DFT results

crystal  symmetry  system  method  remark  result
Ag3Zn4In  Pmma  -  DFT (r2SCAN)  -  n(In 5p) per atom summed over filled states 3.3; barycentre of the filled part of the In 5p band referenced to the Fermi energy -3.69 eV
NiSn  P63/mmc  -0.75% uniaxial strain along [0001]  DFT (PBEsol)  without LO-TO splitting  maximum zone-center phonon frequency (no LO-TO splitting) 270 cm⁻¹
cubic ZnRhZrMg  F-43m  -  DFT (r2SCAN)  -  shear modulus of elasticity 44.7 GPa; E-modulus 120 GPa; transverse contraction ratio 0.34; mass density 7.00 g/cc; bulk modulus 123 GPa; universal anisotropy factor AU 0.69
InGaAlP3  Cmc21  (110) surface, 7.7 Å film  DFT (PBEsol)  -  surface electron affinity (EA) 3.80 eV
cubic VAg3Te4  P-43m  -  vdW-DF  -  cell volume per atom 35.2 A^3/atom
tetragonal Cu2SrF11  I4/mcm  -  hybrid DFT (HSE06)  -  calculated Eg (direct) 2.44 eV
monoclinic Ga2Na2O2SeS  Pm  -  DFT (r2SCAN)  -  selenium electric field gradient (Vzz) -21.7 ×10²¹ V/m²; EFG asymmetry parameter η at the Se site 0.50; sulfur electric field gradient (Vzz) -9.86 ×10²¹ V/m²; EFG asymmetry parameter η at the S site 0.90; S NQCC (absolute value) 16.5 MHz; highest S NQR frequency 9.33 MHz
orthorhombic Au3Cu2Pd3  Immm  -  DFT (r2SCAN)  -  real part of the relative permittivity at 633 nm -7.9; imaginary part of the dielectric constant at a wavelength of 633 nm 16
Ti2Ni2Cu3  C2/m  -  DFT (r2SCAN)  -  shear modulus of elasticity 61.4 GPa; E-modulus 165 GPa; transverse contraction ratio 0.34; mass density 7.73 g/cc; bulk modulus 170 GPa; universal anisotropy factor AU 2.5
Ca2Ir2In  Immm  (011) surface, ending in half a plane of In over CaIr  DFT (r2SCAN)  -  work function Φ 3.56 eV
orthorhombic Sn4SbAs2  Ama2  -  DFT (r2SCAN)  doubtful: it includes the strain energy of another functional's geometry  ΔE vs. I-42m order 28.53 meV per atom
RuGa3  P42/mnm  (001) surface, ending in Ga over Ga  DFT (r2SCAN)  -  work function Φ 3.90 eV